crystal, space group, functional, r2SCAN isobaric heat capacity at 300 K [J/(mol K)]
HfO₆Pt₂, "Pnnm, no. 58", "r2SCAN, quasi-harmonic to first order, at constant pressure, with the electrons' part, if any", 163.8